1. SrScPO in Pmc21: r2SCAN position of the strongest Raman peak 289 1/cm, percent area of the most intense Raman band 27, Raman efficiency dS/dΩ of the most intense line 400 ×10⁻⁹ per cm per sr, total Raman scattering efficiency S 1500 ×10⁻⁹ per cm per sr, mean ε$_{∞}$ 5.49
2. Y4N3 in Pm-3m: r2SCAN number of electrons outside the atoms per formula unit 0.54
3. La-Al compound La$_{5}$Al in C2/m: r2SCAN formation energy relative to the convex hull 51 meV per atom, energy of cohesion 4.00 eV per atom, density ρ 5.70 g/cm3
4. Sr2IrPtIn4 in Amm2: r2SCAN R at λ = 450 nm 49 %, R at λ = 550 nm 45 %, R at λ = 633 nm 53 %, R at λ = 650 nm 55 %